First-principles data

lanthanum disulphide in Pnma, orthorhombic was studied in r2SCAN, where its cell volume V equals 559.7 Å³, its number of formula units Z equals 8 and its volume per atom equals 23.32 Å³.
Within r2SCAN, cadmium sulphite in P21/c, monoclinic is found to have a cell volume V (Z = 4) of 277.6 Å³.
Within LDA, Cs2TaOCl5 in I4mm, tetragonal is found to have a cell volume V (18 atoms) of 467.3 Å³.
Within HSE06, Ni3CdO7 in R-3, rhombohedral is found to have a cell volume V (hexagonal axes, 66 atoms) of 743.2 Å³.
indium(II) telluride in P63/mmc, hexagonal was studied in PBE+D3(BJ), where its cell volume V (Z = 4) equals 282.2 Å³.
TaNb2Au6 in R-3m, rhombohedral was studied in r2SCAN, where its cell volume V (hexagonal axes) equals 463.8 Å³ and its number of formula units Z equals 3.
Within PBEsol, AlCu2 in I4/mmm, tetragonal is found to have a cell volume V of 73.57 Å³ and a number of formula units Z of 2.
Within vdW-DF2, Hf2TiSe3S3 in P1, triclinic is found to have a cell volume V (9 atoms) of 227.9 Å³.
NaIF2 in P63/mmc, hexagonal was studied in r2SCAN, where its cell volume V (Z = 2) equals 166.8 Å³.
Within r2SCAN, SnGe3Se4 in Pmmm, orthorhombic is found to have a cell volume V (8 atoms) of 187.7 Å³.
Within rVV10, Sn2Se3Te in Pmn21, orthorhombic (remark: doubtful: it relaxed to a cell whose proportions differ from the given one's by over 8%) is found to have a cell volume V of 339.4 Å³ and a number of formula units Z of 2.
Ca4Mg2RuO4 in I4/mmm, tetragonal was studied in r2SCAN+rVV10, where its cell volume V (Z = 2) equals 318.6 Å³.
rock-salt GeS in Fm-3m was studied in r2SCAN, where its cell volume V (Z = 4) equals 156.5 Å³.
cadmium orthosilicate in Pbam, orthorhombic was studied in PBEsol, where its cell volume V equals 151.9 Å³, its number of formula units Z equals 2 and its volume per atom equals 10.85 Å³.
Within WC, Si3C5 in P-43m, cubic is found to have a cell volume V of 73.17 Å³ and a number of atoms in the cell of 8.
Lu5Ge4 in Cmce, orthorhombic was studied in r2SCAN, where its cell volume V equals 805.7 Å³, its number of formula units Z equals 4 and its volume per atom equals 22.38 Å³.
Within r2SCAN, 3C-elemental silver is found to have a cell volume V of 69.25 Å³ and a number of atoms in the cell of 4.
Within PBE, Li4Rh2PbGe in I-42d, tetragonal is found to have a cell volume V of 475.5 Å³ and a number of formula units Z of 4.
YCuS2 in P3m1, trigonal was studied in LDA, where its cell volume V equals 75.70 Å³ and its number of atoms in the cell equals 4.
SrMgTl2Cl6 in R-3, rhombohedral was studied in PBEsol, where its cell volume V (hexagonal axes, Z = 3) equals 843.3 Å³.
BaGaSiH in P3m1 was studied in PET-OMAD-S (machine-learned potential), where its cell volume V (4 atoms) equals 79.99 Å³ and its volume per atom equals 20.00 Å³.
Within r2SCAN, CsBa6Zr7O21 in P63/mmc is found to have a cell volume V of 1070 Å³, a number of formula units Z of 2 and a volume per atom of 15.28 Å³.
Cs2NaSb in Fm-3m, cubic was studied in r2SCAN+rVV10, where its cell volume V equals 729.1 Å³, its number of formula units Z equals 4 and its volume per atom equals 45.57 Å³.
ZnBe2N2 in I4/mmm, tetragonal was studied in r2SCAN+rVV10, where its cell volume V (Z = 2) equals 100.0 Å³.